Computed values

## CsUPuO<sub>6</sub> [Imma, No. 74]
r2SCAN+U results
mean atoms-in-molecules (AIM) basin volume for Cs: 41.6 Å³
mean atoms-in-molecules (AIM) basin volume for U: 14.3 Å³
mean atoms-in-molecules (AIM) basin volume for Pu: 14.8 Å³
mean atoms-in-molecules (AIM) basin volume for O: 17.0 Å³

## lithium indium selenide [Pna2<sub>1</sub>, No. 33], substitutional Sn impurity at the In site, under the most favorable growth conditions for the defect
r2SCAN+rVV10 with HSE06 band edges results
defect formation energy ΔH<sub>D</sub>,q (q = +1, E<sub>F</sub> = E<sub>V</sub>): -1.20 eV
defect formation energy ΔH<sub>D</sub>,q (q = -1, E<sub>F</sub> = E<sub>V</sub>): 2.77 eV